formula	symmetry	functional	result
Hf$_{3}$AlN$_{2}$	Immm, orthorhombic	PET-OMAD-S (machine-learned potential)	cell volume V 172.9 Å³; number of atoms in the cell 12
Zr2B3	Cmcm	r2SCAN	cell volume 231.3 Å³; number of formula units Z 4; volume per atom 11.56 Å³
InAl$_{4}$N$_{5}$	R$\bar{3}$m, rhombohedral	AM05	conventional cell volume (hexagonal axes, 30 atoms) 276.5 Å³; volume per atom 9.218 Å³
NaCl-type HgSe	-	PET-MAD-S 1.6 (machine-learned potential)	volume of the conventional unit cell (Z = 4) 191.4 Å³